Calculated properties

- Sn2Pd (space group Fm-3m): HSE06 hybrid DFT cell volume V 270.2 Å³, number of formula units Z 4